DFT results

VW7 [P4/mmm] / DFT (r2SCAN) / DOS(E_F) (with SOC): 0.34 per eV per atom / binding energy per atom relative to free atoms (SOC included): 7.28 eV atom⁻¹
Cu10HfSr [Pmmm] / DFT (r2SCAN) / DOS(E_F) (with SOC): 0.46 per eV per atom
Ni2PtRu [P4/mmm] / DFT (r2SCAN) / DOS(E_F) (with SOC): 0.77 per eV per atom / binding energy per atom relative to free atoms (SOC included): 5.07 eV atom⁻¹
BCaPd2Pt [P4/mmm] / DFT (r2SCAN) / DOS(E_F) (with SOC): 0.57 per eV per atom
Ir7Ru5 [Cm] / DFT (r2SCAN) / DOS(E_F) (with SOC): 0.94 per eV per atom / binding energy per atom relative to free atoms (SOC included): 6.30 eV atom⁻¹
MgHfPd2Ga2 [P-3m1] / DFT (r2SCAN) / DOS(E_F) (with SOC): 0.46 per eV per atom
La2PtCu [P21/m] / DFT (r2SCAN) / DOS(E_F) (with SOC): 0.90 per eV per atom / binding energy per atom relative to free atoms (SOC included): 4.90 eV atom⁻¹
AuFeNi2 [Pmmm] / DFT (r2SCAN) / DOS(E_F) (with SOC): 0.51 per eV per atom
Au11BaPd [C2/m] / DFT (r2SCAN) / DOS(E_F) (with SOC): 0.29 per eV per atom
GeInPt2 [Pbcm] / DFT (r2SCAN) / DOS(E_F) (with SOC): 0.35 per eV per atom
In3Bi2 [C2/c] / r²SCAN+rVV10 / DOS(E_F) (with SOC): 0.41 per eV per atom
HfMo2Nb3 [P4/mmm] / DFT (r2SCAN) / DOS(E_F) (with SOC): 1.04 per eV per atom